Simulation summary

r²SCAN run on Li4NF [C2/c] finished: unit cell volume (Z = 4) = 227.3 Å³, volume per atom = 9.470 Å³
r²SCAN run on trigonal VWAl [P3m1, #156] finished: volume of the unit cell = 44.06 Å³, number of formula units Z = 1
PET-OMat-S (machine-learned potential) run on rhombohedral Mo6Pt7 [R-3m, #166] finished: volume of the conventional unit cell (hexagonal axes, 39 atoms) = 625.0 Å³, volume per atom = 16.02 Å³
r²SCAN run on orthorhombic Y4IrTe [Pnma, #62] finished: conventional cell volume = 640.1 Å³, number of atoms in the cell = 24
PBE run on orthorhombic Cu3Cl2Br [Immm, #71] finished: volume of the unit cell (12 atoms) = 214.8 Å³
r²SCAN run on KScTe2 [Cmcm] finished: unit cell volume (Z = 4) = 523.9 Å³
r²SCAN run on orthorhombic KLi2As [Pmmn, #59] finished: volume of the unit cell = 186.6 Å³, number of formula units Z = 2
MACE-MPA-0 (machine-learned potential) run on monoclinic Pb2Sn2HgS5 [Cm, #8] finished: volume of the unit cell (20 atoms) = 529.5 Å³, volume per atom = 26.47 Å³
r²SCAN run on Sc9B3In2Sn [P-3m1] finished: volume of the unit cell (15 atoms) = 306.4 Å³, volume per atom = 20.42 Å³
PBEsol run on hexagonal WSn2 [P6222, #180] finished: unit cell volume (9 atoms) = 172.6 Å³
r²SCAN run on orthorhombic Sc8SnGe3N2 [Amm2, #38] finished: unit-cell volume (28 atoms) = 526.9 Å³, volume per atom = 18.82 Å³
r2SCAN+rVV10 run on triclinic KNiC13NF4 [P1, #1] finished: unit cell volume = 266.6 Å³, number of formula units Z = 1, volume per atom = 13.33 Å³
PBEsol run on orthorhombic HfTi2Si3 [Cmmm, #65] finished: unit cell volume = 181.2 Å³, number of formula units Z = 2, volume per atom = 15.10 Å³
PET-OMat-S (machine-learned potential) run on SrZn2N2 [P-3m1] finished: unit cell volume (5 atoms) = 69.28 Å³
PBEsol run on α-GeTe [R3m] finished: volume of the conventional unit cell (hexagonal axes, Z = 3) = 156.2 Å³, volume per atom = 26.04 Å³
r2SCAN+rVV10 run on PbB2O3F2 [P31m] finished: conventional cell volume = 81.54 Å³, number of formula units Z = 1